When trigonal H2IRb3 (P-3m1, no. 164) is calculated with r2SCAN+rVV10, the E_hull is 40 meV atom⁻¹, the crystal binding energy relative to isolated atoms is 2.15 eV/atom, the density is 3.18 g/cm3 and the formation enthalpy with spin-orbit coupling is -0.711 eV/atom.
When tetragonal AsCo2PSr (I4mm, no. 107) is calculated with r²SCAN, the resistivity × MFP, worst axis is 35.2 ×10⁻¹⁶ Ω m² and the spin polarization of the current is 34 %.
When tetragonal MnNdOSb (P4/nmm, no. 129) is calculated with r²SCAN (remark: 4f levels left out), the computed band gap is 0.61 eV.
When hexagonal Al2Ir3Sr (P6/mmm, no. 191) is calculated with r²SCAN, the density of states at the Fermi level is 0.54 per eV per atom.
When tetragonal BaS2Se (P-421m, no. 113) is calculated with r2SCAN+rVV10 shifted to the HSE06 gap, the computed E_onset − Eg is 0.37 eV, the energy at which direct absorption first reaches 10 per micrometre is 3.28 eV, the α_direct at λ = 589 nm is 0.00 per μm and the maximum theoretical PV efficiency for a 0.5-micrometer-thick absorber (direct absorption only) is 10.3 %.
We ran r2SCAN+rVV10 on orthorhombic HgSO4·H2O(0 1 0) (Pna21, no. 33) and found that its surface formation energy is 0.43 J/m².
When hexagonal Fe3In (P63/mmc, no. 194) is calculated with MACE-MPA-0 (machine-learned potential), the lowest optical phonon frequency at Γ (imaginary shown as negative) is 49.34 cm^-1.
When PbN3Cl (P21/m) is calculated with HSE, the computed band gap is 3.77 eV.
We ran r2SCAN+rVV10 on amorphous Te0.7Si0.3 (remark: a learned potential made the glass; this method failed its lab check; its conductivities tend to be low) and found that its vibrational thermal conductivity at 600 K in the Allen–Feldman model is 0.113 W/(m·K).
When BiInGeO5 (C2/c) is calculated with r²SCAN, the Bader volume averaged over Bi sites is 18.3 Å^3, the Bader volume averaged over In sites is 11.5 Å^3, the Bader volume averaged over Ge sites is 8.0 Å^3 and the Bader volume averaged over O sites is 14.1 Å^3.
When trigonal BaMg2P2 (P-3m1, no. 164) is calculated with r2SCAN with spin–orbit coupling, the intrinsic electrical conductivity divided by the relaxation time at 900 K is 0.0019 ×10¹⁸ per Ω m s.
Experiment gives AlSb (F-43m) a density of 4.26 g/cm³ (cubic, 298 K) and a cohesive energy of 3.6 eV per atom (enthalpy of atomisation). We ran r²SCAN on AlSb (F-43m) and found that its density is 4.19 g/cm3 and its crystal binding energy relative to isolated atoms is 3.34 eV/atom.
When cubic S4SnZn3 (Pm-3m, no. 221) is calculated with PET-MAD-S 1.6 (machine-learned potential), the longitudinal wave velocity of the polycrystalline aggregate is 5.100 km/s, the speed of sound (shear waves, polycrystal) is 2.757 km/s and the Debye characteristic temperature from elastic data is 348.8 K.
When monoclinic Bi2Pd3S2 (C2/m, no. 12) is calculated with r²SCAN, the density is 8.92 g/cm3, the energy relative to the most stable decomposition products is 11 meV atom⁻¹, the crystal binding energy relative to isolated atoms is 3.63 eV/atom and the Fermi-level density of states is 0.28 per eV per atom.
We ran GGA-PBEsol on NaNCO (R3m) (at 7.5 GPa) and found that its conduction-band effective mass is 0.61 m₀.
We ran RS-DDH on tetragonal Cl2LiRb (P4/nmm, no. 129) and found that its computed lowest direct band-gap energy E_dir is 8.374 eV.
When rhombohedral CN2OZr6 (R3, no. 146) is calculated with r²SCAN, the imaginary part of the interband dielectric function at 3 eV is 11 and the imaginary part of the interband dielectric function at 5 eV is 8.9.
When monoclinic Al3FO4 (Cc, no. 9) is calculated with r²SCAN, the electron effective mass at 10° from the c axis is 0.45 m₀ and the electron mass transverse to that direction is 0.41 m₀.
We ran r2SCAN+rVV10 on orthorhombic Al2TiO5(010) with a fcc Cu(110) overlayer and found that its shortest distance across the interface is 1.93 Å and its interfacial dipole is -0.26 eV.
We ran r²SCAN on monoclinic Li3Pa2Se6U (C2/m, no. 12) and found that its Li–Se nearest-neighbor distance is 2.74 Å, its Pa–Se nearest-neighbor distance is 2.91 Å and its U–Se nearest-neighbor distance is 2.91 Å.
We ran r²SCAN on AgZnPS4 (I-4) (at 300 K) and found that its cubic-to-harmonic force ratio in percent at classical thermal displacements is 18, its 100 × τ_4ph⁻¹/τ_total⁻¹ for heat-carrying modes is 23 and its tunnelling contribution as a percentage of thermal conductivity is 5.
We ran EAM (force field) on 3C-silver ((110)-plane biaxial strain: -1.5%) and found that its E(ε) − E(0) is 4.327 meV atom⁻¹ and its mean in-plane normal stress in the tension-positive convention is -2.727 GPa.
We ran HSE on the (110) surface of Ti8Ta (I4/mmm) (18.4 Å film) and found that its density of states within about 0.2 eV of the Fermi energy is 1.279 states/eV per atom.
When LiTlMnBr6 (P312) is calculated with HSE, the computed band gap is 1.05 eV.
When Ag2SnAsSe4 (P1) is calculated with r²SCAN (remark: metallic, and in good metals electrons carry most of the heat), the ratio of bulk to shear moduli (K/G) is 2.17, the longitudinal sound velocity vL is 3.05 km/s, the shear-wave speed cs is 1.63 km/s, the average speed of sound is 1.82 km/s, the Debye temperature is 189 K and the κph,min is 0.43 W/(m·K).
We ran HSE on monoclinic MgTe3Zn2(0 1 0) (Cc, no. 9) (13.2 Å slab) and found that its computed lowest direct band-gap energy E_dir is 2.751 eV.
When tetragonal C2CeRh (P43, no. 78) is calculated with r²SCAN, the resistivity × MFP, worst axis is 265 ×10⁻¹⁶ Ω m² and the spin polarization of the current is 49 %.
We ran r²SCAN on monoclinic BiIrSr4 (C2/c, no. 15) and found that its DOS at the Fermi level (SOC included) is 0.42 per eV per atom.
We ran AFQMC on cohesion (against r2SCAN) on tetragonal BeCdN4Si2 (I-4, no. 82) and found that its cohesive energy correction ΔE_coh from AFQMC is 0.05 eV/atom.
We ran r²SCAN on a neutral Al vacancy defect (next to 9 Al and 3 Ga) in rhombohedral Al3Ga2 (R-3m, no. 166) (65-atom host supercell) and found that its density of states within about 0.4 eV of the Fermi energy is 0.356 states/eV per atom.
We ran r2SCAN+rVV10 on monoclinic NdS6Yb3 (P21/m, no. 11) (for T = 600 K) and found that its cubic-to-harmonic force ratio in percent at classical thermal displacements is 28, its 100 × τ_4ph⁻¹/τ_total⁻¹ for heat-carrying modes is 10 and its tunnelling contribution as a percentage of thermal conductivity is 11.
When ZnSO4 (Pnma) is measured, the density is 3.8 g/cm³. We ran r²SCAN on ZnSO4 (F-43m) and found that its shear modulus is 9.6 GPa, its Young modulus is 27.6 GPa, its Poisson ratio is 0.44, its density is 2.27 g/cm3, its hydrostatic bulk modulus is 78.6 GPa and its universal anisotropy index A^U is 1.9.